First-principles data

r²SCAN+rVV10 predicts that O5PV (P4/n, No. 85) (600 K) has a cubic forces at classical thermal displacements percent of harmonic of 19, a four phonon percent of heat carrying phonons scattering of 21 and a tunnelling percent of conductivity of 12. r²SCAN+U+rVV10 shifted to the HSE06 gap gives CaCl6KMo (P-31c, No. 163) a refractive index at long wavelengths of 1.74, an electronic permittivity of 3.04, a refractive index at 589 nm of 1.78, a birefringence at long wavelengths of 0.019, a birefringence at 589 nm of 0.021 and a Abbe number of 30. r²SCAN+rVV10 shifted to the HSE06 gap predicts that KLaPo2 (R-3m, No. 166) has a computed onset above band gap of 0.68 eV, an onset of direct absorption at 10 per μm of 2.69 eV, a direct absorption at 589 nm of 0.00 per μm and an efficiency of an ideal solar cell 0.5 μm thick by direct absorption of 7.6 %. r²SCAN+rVV10 with HSE06 band edges gives cubic YSb (100) on orthorhombic YF3 (010) (remark: this method failed a lab check: a barrier's change between two metals on one substrate) an electron barrier of 2.92 eV and a hole barrier of 7.40 eV.